{"formula": "TmFeO3", "sg": "P63cm", "xc": "r²SCAN+U", "remark": "4f levels left out", "E above hull [meV atom⁻¹]": 5, "ρ_calc [g/cm3]": 7.50, "net non-4f magnetic moment [μB per formula unit]": 0.00, "observed": "TmFeO3 (Pnma): density 8.155 g/cm³ (single crystal, X-ray density, X-ray diffraction)"}
{"formula": "ordered Al0.25In0.75S2", "sg": "Cm", "xc": "LDA", "effective mass of electrons [m0]": 0.21}